First-principles data

r²SCAN predicts that Ta₃NbSn (space group C2/c, #15) has a nearest neighbours (Ta–Nb) of 2.64 Å and a nearest neighbours (Nb–Sn) of 2.94 Å.
r²SCAN gives TiCr₂AlC₂ (space group P6₃/mmc, #194) a density of states within about 0.4 eV of the Fermi level of 0.509 states/eV per atom, a spin polarisation near the Fermi level of 31.29 % and a largest spin moment on one atom of 1.571 μB.
r²SCAN with HSE06 band edges predicts that the point defect Al_Zr in Zr₃GeO₈ (space group I-42m, #121) (4d site at (0, 0.5, 0.25)) (remark: further charges may be stable) has a transition level above valence band (+2/-1) of 0.95 eV and a transition level below conduction band (+2/-1) of 4.78 eV.
r²SCAN gives YAg₃S₃ (space group R-3, #148) an energy above hull of 31 meV/atom, a cohesive energy of 4.00 eV/atom and a density of 5.62 g/cm³.